| compound | symmetry | method | ⟨d⟩ from the S site to its 6 NNs [Å] |
|---|---|---|---|
| MgPb2SnS4 | C2/m | GGA-PBEsol | 2.858 |